Computed values

Q: What does r2SCAN with spin-orbit coupling give for TiIrP (F-43m)?
A: The split-off energy of the valence edge in r2SCAN is 0.603 eV, the spin splitting at the valence edge in r2SCAN is 1 meV, the spin splitting at the conduction edge in r2SCAN is 0.000 meV, the Rashba coefficient of the conduction edge in r2SCAN is 0.01 eV Å and the valley splitting of the valence edge in r2SCAN is 0.000 meV.

Q: What does r2SCAN with spin-orbit coupling give for chalcopyrite ZnGeAs2 (I-42d)?
A: The split-off energy of the valence edge in r2SCAN is 0.300 eV, the spin splitting at the valence edge in r2SCAN is 1 meV, the Rashba coefficient of the valence edge in r2SCAN is 0.17 eV Å, the share of the valence edge's spins on one axis in r2SCAN is 50 % and the overall share of the valence edge's spins on one axis in r2SCAN is 50 %.

Q: What does r2SCAN with spin-orbit coupling give for Tl3NbTe4 (I-43m)?
A: The split-off energy of the valence edge in r2SCAN is 0.398 eV, the spin splitting at the valence edge in r2SCAN is 0.000 meV, the spin splitting at the conduction edge in r2SCAN is 101 meV and the Rashba coefficient of the conduction edge in r2SCAN is 1.28 eV Å.

Task: estimate the r2SCAN with spin-orbit coupling result for tetragonal HgCdGeTe4 (#82).
Answer: split-off energy of the valence edge in r2SCAN 0.770 eV, spin splitting at the valence edge in r2SCAN 3 meV, Rashba coefficient of the valence edge in r2SCAN 0.33 eV Å, spin splitting at the conduction edge in r2SCAN 2 meV and Rashba coefficient of the conduction edge in r2SCAN 0.31 eV Å

Q: What does r2SCAN with spin-orbit coupling give for orthorhombic LiSrAs (#62)?
A: The split-off energy of the valence edge in r2SCAN is 0.270 eV, the spin splitting at the valence edge in r2SCAN is 0.000 meV, the Rashba coefficient of the valence edge in r2SCAN is 0.00 eV Å, the spin splitting at the conduction edge in r2SCAN is 0.000 meV and the Rashba coefficient of the conduction edge in r2SCAN is 0.00 eV Å.

Q: What does r2SCAN with spin-orbit coupling give for defect chalcopyrite mercury gallium telluride (#82)?
A: The split-off energy of the valence edge in r2SCAN is 0.836 eV, the spin splitting at the valence edge in r2SCAN is 0.000 meV, the Rashba coefficient of the valence edge in r2SCAN is 0.04 eV Å, the spin splitting at the conduction edge in r2SCAN is 1 meV and the Rashba coefficient of the conduction edge in r2SCAN is 0.17 eV Å.

Task: estimate the r2SCAN with spin-orbit coupling result for cubic Cs2MgCdBr6 (#225).
Answer: split-off energy of the valence edge in r2SCAN 0.286 eV, spin splitting at the valence edge in r2SCAN 0.000 meV, Rashba coefficient of the valence edge in r2SCAN 0.00 eV Å, spin splitting at the conduction edge in r2SCAN 0.000 meV and Rashba coefficient of the conduction edge in r2SCAN 0.00 eV Å

Q: What does r2SCAN with spin-orbit coupling give for Mg3Sn2P4Te (P1)?
A: The split-off energy of the valence edge in r2SCAN is 0.193 eV, the spin splitting at the valence edge in r2SCAN is 0.000 meV, the Rashba coefficient of the valence edge in r2SCAN is 0.05 eV Å, the spin splitting at the conduction edge in r2SCAN is 2 meV and the Rashba coefficient of the conduction edge in r2SCAN is 0.18 eV Å.